DFT results

compound  symmetry  functional  remark  result
beta-Ti3Au  -  LAK  -  cell volume V 136.4 Å³; number of atoms in the cell 8; volume per atom 17.04 Å³
TiRuGe  Ima2, no. 46  DFT (r2SCAN)  -  volume of the unit cell (Z = 12) 533.5 Å³; volume per atom 14.82 Å³
In3Al2Sb2As3  Imm2, no. 44  DFT-PBEsol  -  volume of the unit cell 567.8 Å³; number of atoms in the cell 20
SnFeH  Pmma, no. 51  DFT (r2SCAN)  doubtful  unit cell volume (Z = 2) 76.98 Å³
NaPb2NdS4  P4/mmm, no. 123  r²SCAN+rVV10  -  cell volume 197.9 Å³; number of atoms in the cell 8
Rb2Pd3CrO6  R-3m  PBE+U  -  unit cell volume (hexagonal axes) 636.5 Å³; number of formula units Z 3
BaSr3CaO5  Cm, no. 8  hybrid DFT (HSE06)  -  volume of the unit cell 345.7 Å³; number of formula units Z 2; volume per atom 17.29 Å³
Na2BaSnS4  I-42m  r²SCAN+rVV10  -  volume of the conventional unit cell 417.8 Å³; number of atoms in the cell 16
FrRb3TeSe  I212121, no. 24  MS0  -  volume of the unit cell (Z = 4) 1214 Å³
CuInSiS4  I-4, no. 82  vdW-DF-cx  -  cell volume V 299.8 Å³; number of formula units Z 2
HgZn4Se4S  Imm2, no. 44  DFT (r2SCAN)  -  cell volume 465.4 Å³; number of formula units Z 2
Ga3YN4  Cm, no. 8  DFT-PBEsol  -  conventional cell volume 206.7 Å³; number of formula units Z 2
CaMgGa4  P6/mmm, no. 191  DFT (r2SCAN)  -  unit cell volume 118.6 Å³; number of atoms in the cell 6
RbAgO  I4/mmm, no. 139  DFT-PBE  -  volume of the unit cell 618.2 Å³; number of formula units Z 8
TiMnFeCo  F-43m, no. 216  DFT (r2SCAN)  -  unit-cell volume 200.0 Å³; number of formula units Z 4; volume per atom 12.50 Å³
InPbS3  P-31m, no. 162  r²SCAN+rVV10  -  volume of the conventional unit cell 277.0 Å³; number of formula units Z 2
InAlSe2  R3m  r²SCAN+rVV10  -  unit cell volume (hexagonal axes) 324.0 Å³; number of atoms in the cell 12; volume per atom 27.00 Å³
W4AlC2As  P-6m2  BEEF-vdW  -  volume of the conventional unit cell 108.7 Å³; number of formula units Z 1
L12 AuCu3  -  MACE-MPA-0 (machine-learned potential)  -  unit-cell volume 54.40 Å³; number of formula units Z 1; volume per atom 13.60 Å³
Rb2Pa2PuSe6  C2/m, no. 12  r²SCAN+rVV10  -  unit cell volume (Z = 2) 752.6 Å³
NbGe2  I4/mmm  DFT (r2SCAN)  -  conventional cell volume (6 atoms) 97.59 Å³; volume per atom 16.27 Å³
C38-type MnAlGe  -  DFT (r2SCAN)  -  unit cell volume (Z = 2) 88.92 Å³
Mg3SbN  Pm-3m, no. 221  r²SCAN+rVV10  -  unit cell volume 81.40 Å³; number of formula units Z 1; volume per atom 16.28 Å³
Na2HfTe3  C2/m, no. 12  r²SCAN+rVV10  -  unit cell volume 700.8 Å³; number of atoms in the cell 24; volume per atom 29.20 Å³